Calculated properties

r²SCAN gives tetragonal Ga4PbSr2Zn3 (P-4m2, No. 115) (+1.6% [110] uniaxial strain) a mean transverse strain of -0.346 %.
HSE06 predicts that KNaSr2Cl6 (R3) (+1.5% uniaxial strain along [11-20]) has a mean transverse strain of -0.553 %.
r²SCAN predicts that tetragonal B2GaInN4 (I-42m, No. 121) (+0.8% [001] uniaxial strain) has a mean transverse strain of -0.247 %.
r²SCAN predicts that hexagonal Bi2Hf6Sn (P-62m, No. 189) (+1.5% [0001] uniaxial strain) has a mean transverse strain of -0.420 %.
r²SCAN gives chalcopyrite-type CuN2P (-3.6% [001] uniaxial strain) a mean transverse strain of 1.456 %.
r²SCAN gives trigonal O2SSc2 (P-3m1, No. 164) (-1.5% [0001] uniaxial strain) a mean transverse strain of 0.428 %.
PBEsol gives Tl3AsSe3 (R3m) (+0.75% uniaxial strain along [1-100]) a mean transverse strain of -0.247 %.